When La2Pt6CuB (R-3m) is calculated with r²SCAN, the lanthanum 5d density of states at the Fermi energy per eV per lanthanum atom is 0.27, the lanthanum 4f density of states at the Fermi energy per eV per lanthanum atom is 0.038, the platinum 5d density of states at the Fermi energy per eV per platinum atom is 0.22, the copper 3d density of states at the Fermi energy per eV per copper atom is 0.097 and the boron 2p density of states at the Fermi energy per eV per boron atom is 0.32.

When LaMnSiN (P4/nmm) is calculated with r²SCAN, the elastic stiffness constant C11 is 156 GPa, the elastic stiffness constant C12 is 76.3 GPa, the elastic stiffness constant C13 is 60.6 GPa, the elastic stiffness constant C33 is 266 GPa, the elastic stiffness constant C44 is 83.1 GPa and the elastic stiffness constant C66 is 80.3 GPa.

We ran r²SCAN on La2Pd4Ge3P (P-4m2) and found that its lanthanum 5d density of states at the Fermi energy per eV per lanthanum atom is 0.80, its lanthanum 4f density of states at the Fermi energy per eV per lanthanum atom is 0.11, its palladium 4d density of states at the Fermi energy per eV per palladium atom is 0.35, its germanium 4s density of states at the Fermi energy per eV per germanium atom is 0.078, its germanium 4p density of states at the Fermi energy per eV per germanium atom is 0.57 and its phosphorus 3p density of states at the Fermi energy per eV per phosphorus atom is 0.37.

When Sr3CaS4 (Cmmm) (at 600 K) is calculated with r2SCAN+rVV10, the frequency at 50% cumulative lattice thermal conductivity for 100 nm grains is 78 cm⁻¹ and the frequency at 90% cumulative lattice thermal conductivity for 100 nm grains is 155 cm⁻¹.